[rVV10] Ag2HgSnS2Te2 [Fmm2]: formation energy = -0.16 eV per atom